In the lab, CaCrO4 (I41/amd) shows a density of 3.12 g/cm³ and a bulk modulus of 103.7 GPa. Within r2SCAN, CaCrO4 (I41/a) is found to have a rigidity modulus of 40.2 GPa, a tensile modulus of 105 GPa, a Poisson's ratio σ of 0.30, a density of 3.51 g/cm³, a bulk modulus −V(∂P/∂V) of 88.1 GPa and a universal anisotropy index (5G_V/G_R + K_V/K_R − 6) of 0.25. weberite-type Ag2ZnAlF7 was studied in GW (G₀W₀@r²SCAN), where its theoretical band gap E_g equals 5.46 eV. Within rev-vdW-DF2, Li2 N2 Ti1(11-20) surface (P-3m1, No. 164) (4.6 Å thick film) is found to have a surface ionization energy of 4.00 eV. the tetragonal MgF2(110)/cubic TaC(100) interface was studied in r²SCAN+rVV10 (remark: an idealized interface; this method failed its lab check), where its reciprocal of the frozen-ion interface capacitance per unit area equals -0.3 m²/F and its clamped-ion EOT penalty equals -0.1 Å.